| Crystal | Symmetry | Theory | Energy above hull [meV/atom] | Cohesive energy [eV/atom] | Density [g/cm³] |
|---|---|---|---|---|---|
| PdAsO4 | Pnc2 | r2SCAN meta-GGA | 105 | 3.88 | 6.74 |